Computed values

## Ca2MnPt7P3 [I-4m2]
r2SCAN+SOC results
magnetic anisotropy constant: -1.34 MJ/m³
magnetic anisotropy energy: -1.8 meV per magnetic atom
spin magnetisation: 0.25 T

## cubic GaIrCoHf [#216]
r2SCAN+SOC results
magnetic anisotropy constant: -4.18 MJ/m³
magnetic anisotropy energy: -1.5 meV per magnetic atom

## SrLa3Co8P8 [P4/mmm]
r2SCAN+SOC results
magnetic anisotropy constant: -0.67 MJ/m³
magnetic anisotropy energy: -0.17 meV per magnetic atom
spin magnetisation: 0.20 T

## tetragonal Pt₅NiSb [#123]
r2SCAN+SOC results
magnetic anisotropy constant: 0.27 MJ/m³
magnetic anisotropy energy: 0.19 meV per magnetic atom

## orthorhombic CrAlF₅ [#71]
r2SCAN+SOC results
magnetic anisotropy constant: 0.24 MJ/m³
magnetic anisotropy energy: 0.12 meV per magnetic atom
magnetic hardness parameter: 0.98
bound on the energy product: 62 kJ/m³
spin magnetisation: 0.56 T

## tetragonal Ni₈As [#139]
r2SCAN+SOC results
magnetic anisotropy constant: -0.81 MJ/m³
magnetic anisotropy energy: -0.062 meV per magnetic atom
spin magnetisation: 0.49 T

## tetragonal IrMn₂Si [#119]
r2SCAN+SOC results
magnetic anisotropy constant: 3.20 MJ/m³
magnetic anisotropy energy: 0.53 meV per magnetic atom

## hexagonal InFeO₃
r2SCAN+SOC results
magnetic anisotropy constant: 1.08 MJ/m³
magnetic anisotropy energy: 0.40 meV per magnetic atom

## hexagonal ZnNiMn₄N₂ [#187]
r2SCAN+SOC results
magnetic anisotropy constant: 0.36 MJ/m³
magnetic anisotropy energy: 0.051 meV per magnetic atom

## cubic In₂MnZnF₆ [#225]
r2SCAN+SOC results
magnetic anisotropy constant: -0.035 MJ/m³
magnetic anisotropy energy: -0.032 meV per magnetic atom

## Li2RaMnV2O8 [P-3]
r2SCAN+SOC results
magnetic anisotropy constant: 0.041 MJ/m³
magnetic anisotropy energy: 0.045 meV per magnetic atom

## C28H26Mn2N4O10 [P-1]
r2SCAN+SOC results
magnetic anisotropy constant: 0.019 MJ/m³
magnetic anisotropy energy: 0.039 meV per magnetic atom
spin magnetisation: 0.18 T